Computed values

montroydite (mercuric oxide) [#62] by PBE+D3 -> conventional cell volume (8 atoms) 140.8 Å³, volume per atom 17.60 Å³
Mg2Zr2Au2AgZn [P-4m2] by HSEsol -> cell volume V (Z = 1) 144.1 Å³
Hf6Co2O [#12] by r²SCAN -> unit-cell volume (18 atoms) 308.9 Å³
Y2TaC2 [#15] by r²SCAN -> unit cell volume (20 atoms) 346.2 Å³
Ba3SnTa2O9 [#164] by LDA -> cell volume 222.8 Å³, number of formula units Z 1
Y3Co2Ga [P4/mmm] by HSE -> cell volume 128.9 Å³, number of formula units Z 1
GeSSe [#156] by PBE+D3(BJ) -> volume of the unit cell 123.5 Å³, number of atoms in the cell 6, volume per atom 20.58 Å³
ScNbN2 [#156] by r²SCAN -> unit-cell volume (16 atoms) 176.0 Å³